Formula	Space group	Method	Unit-cell volume (Z = 2) [Å³]	Volume per atom [Å³]
BaGa₃Ni₅	Pmma, #51	r²SCAN	288.0	16.00